Simulation summary

[r2SCAN+rVV10 shifted to the HSE06 gap] Sr2AlSbSe5 in Cmc21: calculated onset above band gap = 0.29 eV, onset of direct absorption at 10 per μm = 2.65 eV, direct absorption at 589 nm = 0.00 per μm, efficiency of an ideal solar cell 0.5 μm thick by direct absorption = 15.4 %
[r2SCAN+rVV10 shifted to the HSE06 gap] trigonal Rb₂Y₂TeS₃ in #156: calculated onset above band gap = 0.95 eV, onset of direct absorption at 10 per μm = 3.01 eV, direct absorption at 589 nm = 0.00 per μm, efficiency of an ideal solar cell 0.5 μm thick by direct absorption = 5.2 %
[r2SCAN+rVV10 shifted to the HSE06 gap] KVOCl4 in C2: calculated onset above band gap = 0.02 eV, onset of direct absorption at 10 per μm = 2.83 eV, direct absorption at 589 nm = 0.00 per μm, efficiency of an ideal solar cell 0.5 μm thick by direct absorption = 10.9 %
[r2SCAN shifted to the HSE06 gap] Li7NpSe6 in R3: calculated onset above band gap = 0.05 eV, onset of direct absorption at 10 per μm = 1.68 eV, direct absorption at 589 nm = 17 per μm, efficiency of an ideal solar cell 0.5 μm thick by direct absorption = 31.5 %
[r2SCAN+rVV10 shifted to the HSE06 gap] monoclinic Rb₃Ba₂NpS₆ in #12: calculated onset above band gap = 0.53 eV, onset of direct absorption at 10 per μm = 2.76 eV, direct absorption at 589 nm = 0.11 per μm, efficiency of an ideal solar cell 0.5 μm thick by direct absorption = 14.1 %
[r2SCAN shifted to the HSE06 gap] orthorhombic Ag₈TiSe₆ in #31: calculated onset above band gap = 0.15 eV, onset of direct absorption at 10 per μm = 1.99 eV, direct absorption at 589 nm = 20 per μm, efficiency of an ideal solar cell 0.5 μm thick by direct absorption = 28.0 %
[r2SCAN shifted to the HSE06 gap] orthorhombic TlUOsO₆ in #74: calculated onset above band gap = 0.24 eV, onset of direct absorption at 10 per μm = 2.15 eV, efficiency of an ideal solar cell 0.5 μm thick by direct absorption = 21.8 %
[r2SCAN+rVV10 shifted to the HSE06 gap] monoclinic PbAcCuS₃ in #11: calculated onset above band gap = 0.35 eV, onset of direct absorption at 10 per μm = 3.58 eV, direct absorption at 589 nm = 0.00 per μm, efficiency of an ideal solar cell 0.5 μm thick by direct absorption = 10.2 %
[r2SCAN shifted to the HSE06 gap] double perovskite Sr₂YbRuO₆: calculated onset above band gap = 0.01 eV, onset of direct absorption at 10 per μm = 3.38 eV, direct absorption at 589 nm = 0.00 per μm, efficiency of an ideal solar cell 0.5 μm thick by direct absorption = 7.8 %
[r2SCAN+rVV10 shifted to the HSE06 gap] HgGe2Br4 in Cm: calculated onset above band gap = 0.05 eV, onset of direct absorption at 10 per μm = 2.70 eV, direct absorption at 589 nm = 0.00 per μm, efficiency of an ideal solar cell 0.5 μm thick by direct absorption = 14.0 %
[r2SCAN+U shifted to the HSE06 gap] monoclinic CoMn₃(PO₄)₄ in #6: calculated onset above band gap = 0.15 eV, onset of direct absorption at 10 per μm = 2.81 eV, direct absorption at 589 nm = 0.00 per μm, efficiency of an ideal solar cell 0.5 μm thick by direct absorption = 14.4 %
[r2SCAN+rVV10 shifted to the HSE06 gap] KAuPSeS2 in C2/m: calculated onset above band gap = 0.13 eV, onset of direct absorption at 10 per μm = 3.26 eV, direct absorption at 589 nm = 0.00 per μm, efficiency of an ideal solar cell 0.5 μm thick by direct absorption = 14.2 %